First-principles data

Compound & Symmetry & System & Method & Remark & Result \\
\hline
Ag2BeSiS4 & I-4 & - & HSE06 & - & net magnetic moment μ 0.00 Bohr magnetons per atom \\
orthorhombic WSnO4 & - & +4.5% shear, axes [001] and [100] & r2SCAN+rVV10 & doubtful & orientationally averaged effective hole mass (harmonic average) 1.938 m0 \\
magnesite (magnesium carbonate) & R-3c & Cl_{i} & the study of a defect (r2SCAN, against HSE06's band edges, with one trapped carrier's self-interaction removed) & - & ΔHf of the defect at EF = E_VBM + Eg/2 in its most favorable growth limit 5.44 eV; formation energy of interstitial Cl at mid-gap, referenced to elemental Cl 4.24 eV \\
BaCr6S8 & R-3 & - & r²SCAN & - & compression modulus 56 GPa \\
Hf6RuAl2 & P-62m & - & r²SCAN & - & reflectivity for light of wavelength 450 nm 49 %; reflectivity for light of wavelength 550 nm 48 %; reflectivity for light of wavelength 633 nm 48 %; reflectivity for light of wavelength 650 nm 50 % \\
NaPa2UO8 & F222 & - & r²SCAN & - & electron effective mass along the b axis 6.8 m0; electron effective mass along [100] 9.9 m0 \\
TaCoNi14 & Amm2 & - & r²SCAN & - & N(EF) 1.16 per eV per atom \\
Cu2GeO3 & P63/m & - & r²SCAN & - & net magnetic moment μ 0.00 Bohr magnetons per atom \\
MoCo3Ni4 & I4/mmm & - & r²SCAN & - & ΔEf 0.05 eV/atom \\
YIn2PuSe4 & P2/m & - & r2SCAN+rVV10 & - & energy above the convex hull 61 meV atom⁻¹; cohesive energy Ec 4.41 eV/atom; density 6.36 g/cm3; ΔEf with SOC -1.379 eV/atom \\
CeMo6S8 & R-3 & at 300 K & r²SCAN & - & frequency below which phonons contribute 50% of κL in 100 nm grains 70 cm-1; frequency below which phonons contribute 90% of κL in 100 nm grains 174 cm-1 \\
In4AlP3Sb2 & Imm2 & - & HLE17 & - & calculated band gap 0.23 eV \\